Simulation summary

Formula, Space group, Method, Result
TbMnSi, #62, DFT-r2SCAN, maximum sphere-projected spin moment ms without 4f moments 3.65 Bohr magnetons; energy change from the most favourable altermagnetic order to the most favourable competing order -88 meV per magnetic atom
SmCoGa2, Cmmm, DFT-r2SCAN, maximum sphere-projected spin moment ms without 4f moments 1.29 Bohr magnetons